Task: estimate the r2SCAN+D3(BJ) result for CNH6F [R3m].
Answer: theoretical E_g (direct) 7.171 eV

Task: estimate the HSE06+D3 result for CCl3F3Si [C2/m] (under an applied pressure of 3 GPa).
Answer: theoretical E_g (direct) 7.747 eV